First-principles data

Fe11Rh5 (P4/mmm) by r²SCAN => unit-cell volume (16 atoms) 205.1 Å³
BaSe2 (C2/m, No. 12) by optPBE-vdW => unit cell volume (6 atoms) 192.3 Å³